Simulation summary

r2SCAN meta-GGA predicts that Y2NiSb2 [P63/mmc] has a plasma frequency of 1.73 eV, a rms Fermi velocity of 3.81 ×10⁵ m/s, a resistivity times mean free path of 68.4 ×10⁻¹⁶ Ω m², a lowest plasma frequency of 1.37 eV, a highest plasma frequency of 1.88 eV and a resistivity times mean free path along best axis of 61.4 ×10⁻¹⁶ Ω m². r2SCAN meta-GGA predicts that Y4GeS3 [I4/mmm, #139] has a plasma frequency of 4.57 eV, a rms Fermi velocity of 7.58 ×10⁵ m/s, a resistivity times mean free path of 18.3 ×10⁻¹⁶ Ω m², a lowest plasma frequency of 4.26 eV, a highest plasma frequency of 4.72 eV and a resistivity times mean free path along best axis of 17.4 ×10⁻¹⁶ Ω m². r2SCAN meta-GGA gives Y3Rh9Sn3Ge2 [P-62m, #189] a plasma frequency of 2.40 eV, a rms Fermi velocity of 4.21 ×10⁵ m/s, a resistivity times mean free path of 38.8 ×10⁻¹⁶ Ω m², a lowest plasma frequency of 1.54 eV, a highest plasma frequency of 3.55 eV and a resistivity times mean free path along best axis of 18.4 ×10⁻¹⁶ Ω m². r2SCAN meta-GGA predicts that Ti2V4Ga3C3 [C2/c, #15] has a plasma frequency of 2.68 eV, a rms Fermi velocity of 2.77 ×10⁵ m/s, a resistivity times mean free path of 21.3 ×10⁻¹⁶ Ω m², a lowest plasma frequency of 1.82 eV, a highest plasma frequency of 3.03 eV and a resistivity times mean free path along best axis of 17.1 ×10⁻¹⁶ Ω m². r2SCAN meta-GGA gives PdCuAs6 [C2/m, #12] a plasma frequency of 2.91 eV, a rms Fermi velocity of 3.75 ×10⁵ m/s, a resistivity times mean free path of 24.1 ×10⁻¹⁶ Ω m², a lowest plasma frequency of 2.74 eV, a highest plasma frequency of 3.13 eV and a resistivity times mean free path along best axis of 22.0 ×10⁻¹⁶ Ω m². r2SCAN meta-GGA gives LaAs3 [C2/m, #12] a plasma frequency of 4.22 eV, a rms Fermi velocity of 7.16 ×10⁵ m/s, a resistivity times mean free path of 20.7 ×10⁻¹⁶ Ω m², a lowest plasma frequency of 1.55 eV, a highest plasma frequency of 5.39 eV and a resistivity times mean free path along best axis of 12.8 ×10⁻¹⁶ Ω m². r2SCAN meta-GGA predicts that CrNi9Sn2 [P4/mmm, #123] has a plasma frequency of 2.25 eV, a rms Fermi velocity of 1.91 ×10⁵ m/s, a resistivity times mean free path of 22.0 ×10⁻¹⁶ Ω m², a lowest plasma frequency of 2.02 eV, a highest plasma frequency of 2.35 eV and a resistivity times mean free path along best axis of 20.0 ×10⁻¹⁶ Ω m². r2SCAN meta-GGA gives MoFeRh2 [I4/mmm, #139] a plasma frequency of 5.94 eV, a rms Fermi velocity of 5.38 ×10⁵ m/s, a resistivity times mean free path of 8.04 ×10⁻¹⁶ Ω m², a lowest plasma frequency of 5.79 eV, a highest plasma frequency of 6.02 eV and a resistivity times mean free path along best axis of 7.76 ×10⁻¹⁶ Ω m².